compound & symmetry & system & method & remark & result & lab value \\
\hline
Fe$_{6}$LuGe$_{6}$ & P6/mmm, #191 & - & r2SCAN & - & bulk modulus B$_{0}$ 131 GPa & - \\
CmP$_{3}$O$_{9}$ & C222$_{1}$, #20 & - & r2SCAN & - & separation between the lowest conduction band and the next one of the same spin 0.00 eV; effective mass of a hole (m*$_{h}$) 5.9 mₑ; m$_{dh}$* 9.4 mₑ; effective density of states at the valence band edge at 300 K 7.2e+20 per cm³; splitting between the top valence band and the next same-spin band 0.08 eV & - \\
PdNi$_{5}$Sc$_{6}$ & Cmmm, #65 & - & r2SCAN & - & single-crystal elastic constant C44 49.2 GPa; single-crystal elastic constant C55 49.4 GPa; single-crystal elastic constant C66 45.4 GPa & - \\
Al$_{8}$Mo$_{3}$ & C2/m, #12 & (100) surface, thickness t = 13.5 Å & PBEsol & - & surface formation energy 2.5 J m⁻² & - \\
monoclinic HfO$_{2}$ & P2$_{1}$/c, #14 & Ca$_\text{Hf}$-H$_\text{i}$ pair & HSE06 & the host may rearrange around Ca_Hf–H_i(+2) & spin magnetic moment in the +2 charge state 1 μ_B & - \\
Cu$_{2}$YSr$_{2}$TlO$_{7}$ & Pmm2, #25 & - & r2SCAN & - & average electron effective mass 1.10 mₑ & - \\
Pnma TiSi(210) on Fm-3m SnTe(100) & - & - & r2SCAN+rVV10 & - & minimum atom–atom distance between film and substrate 2.71 Å; interfacial dipole shift 0.29 eV & - \\
MnSc$_{2}$GeSi & C2/m, #12 & - & r2SCAN & - & single-crystal elastic constant C11 170 GPa; single-crystal elastic constant C12 56.1 GPa; single-crystal elastic constant C13 48.2 GPa; single-crystal elastic constant C22 191 GPa; single-crystal elastic constant C23 55.2 GPa; single-crystal elastic constant C33 201 GPa & - \\
rocksalt AgF & - & - & PBE0 & - & E$_{form}$ -1.1 eV atom⁻¹ & formation enthalpy -204.6 kJ/mol (298 K) \\
AlInCu$_{2}$Se$_{4}$ & I$\bar{4}$, #82 & - & r2SCAN & - & average electronic contribution to the dielectric constant 8.57 & - \\
Se-doped TiSi(001)/Si(111) interface (Se on Si site) & - & impurity sheet density 1.95×10¹⁴ cm⁻² & HSE06 & a lone dopant may differ; an idealized interface; the same calculation in r2SCAN failed its lab check & change in n-type Schottky barrier height (doped − undoped) -0.16 eV & - \\
C$_{12}$H$_{9}$CdN$_{3}$O$_{4}$ & P$\bar{1}$, #2 & - & r2SCAN+rVV10 & - & B/G ratio 3.30; compressional wave velocity 3.44 km s⁻¹; S-wave velocity V$_{S}$ 1.60 km s⁻¹; Debye velocity 1.80 km s⁻¹; Debye temperature T$_{D}$ 251 K; minimum lattice thermal conductivity κ$_{min}$ 0.81 W/m-K & - \\